| crystal | symmetry | functional | unit-cell volume (4 atoms) [Å³] |
|---|---|---|---|
| tetragonal Mg2RhPt | No. 123 | DFT-r2SCAN | 60.04 |